Ti4Au2N3 (space group P-3m1) by r2SCAN => formation energy -1.43 eV atom⁻¹
AlNb2C MAX phase (space group P63/mmc) by PBEsol => 300 K lattice-scattering resistivity in the basal plane 11.98 μΩ-cm, c-axis electron-phonon resistivity at 300 K 55.37 μΩ-cm, electron-phonon coupling constant λ 0.346, electronic MFP λ_e (T = 300 K) 8.888 nm [experiment: resistivity 39 μΩ cm (211 MAX phase, 300 K)]
hcp metallic silver by PET-MAD-S 1.6 (machine-learned potential) => lowest zone-center optical phonon frequency (negative if imaginary) 66.91 cm-1
In3CuS5 (space group C222) by HSE06+D3 => theoretical band-gap energy 1.49 eV
calcium on a film of 3 MgS atomic layers on (110)-oriented GaAs by r²SCAN => electron SBH 0.325 eV
B2 MgAu (space group Pm-3m), -0.8% uniaxial strain along [001] by PET-OMat-S (machine-learned potential) => lowest zone-center optical phonon frequency (negative if imaginary) 188.4 cm-1
Li2ClF (space group P4/mmm) by PBEsol => bulk modulus K 45 GPa
Ta2EuO6 (space group P-31m) by r2SCAN => theoretical density 7.96 g cm⁻³, cohesive energy (E_coh) 7.14 eV atom⁻¹
sodium titanium disulfide (space group R-3m) by r2SCAN => formation energy -1.56 eV atom⁻¹
Li2GeSiO5 (space group Cm) by HSE06 => theoretical minimum direct band gap 5.52 eV
SnAuRbTe3 (space group P4cc) by r²SCAN+rVV10 => magnetic moment 0.00 μB per atom
Zn2Rh4KP2 (space group P4/mmm), compare: mixture by RPBE => GGA-RPBE atomic volume 18.29 Å³/atom, energy of formation E_f at the RPBE level -0.555 eV atom⁻¹